With PET-MAD-S 1.6 (machine-learned potential), we obtain for BAlP2 (P-4m2) a volume of the conventional unit cell of 63.10 Å³ and a number of atoms in the cell of 4.
Calculations on monoclinic Zr₃Mo₂Co₂Si₂ (P2₁/m, monoclinic) with r2SCAN meta-GGA yield a volume of the conventional unit cell (18 atoms) of 287.5 Å³ and a volume per atom of 15.97 Å³.
With HSE06 hybrid DFT, we obtain for rhombohedral ordered MgPbS₁.₅Se₀.₅ (R3m, rhombohedral) a volume of the conventional unit cell (hexagonal axes) of 699.9 Å³, a number of atoms in the cell of 24 and a volume per atom of 29.16 Å³.
Calculations on cubic PdAgZnGa (F4̄3m, cubic) with HSE06 hybrid DFT yield a volume of the conventional unit cell (Z = 4) of 244.0 Å³.